Computed values

| Compound | Symmetry | Theory | R2SCAN gap with the coupling [eV] |
|---|---|---|---|
| Ca4(CN2)N2 | Pnma | r2SCAN with spin–orbit coupling | 2.14 |
| Mg2Al2Se3S2 | P-3m1 | r2SCAN with spin–orbit coupling | 1.93 |
| Cs3PdCl7 | P4/mbm | r2SCAN with spin–orbit coupling | 1.25 |
| SrO2 (strontium peroxide) | Pnma | r2SCAN with spin–orbit coupling | 2.74 |
| C16H12N4S2 | P-1 | r2SCAN with spin–orbit coupling | 1.88 |
| C24H34O14 | P-1 | r2SCAN with spin–orbit coupling | 4.16 |
| K4AuBr2Cl | P2/m | r2SCAN with spin–orbit coupling | 3.50 |
| La3Sc2Ga3O12 | Ia-3d | r2SCAN with spin–orbit coupling | 3.93 |
| C6H16N4O6 | P2_1/c | r2SCAN with spin–orbit coupling | 4.13 |
| C10H10Br6N2O2U | P-1 | r2SCAN with spin–orbit coupling | 2.11 |
| LaInGeS4 | P2_1 | r2SCAN with spin–orbit coupling | 1.73 |
| TlIO2Cl2 | Cmcm | r2SCAN with spin–orbit coupling | 1.48 |
| AgSc(SeO3)2 | Pnma | r2SCAN with spin–orbit coupling | 3.97 |
| C3H8O6P2Zn | P2_1/c | r2SCAN with spin–orbit coupling | 5.87 |
| Ba2CaPo3 | P-3m1 | r2SCAN with spin–orbit coupling | 0.96 |
| Tl2SrO2 | R-3m | r2SCAN with spin–orbit coupling | 1.93 |
| C5H6NO3P | Pna21 | r2SCAN with spin–orbit coupling | 3.54 |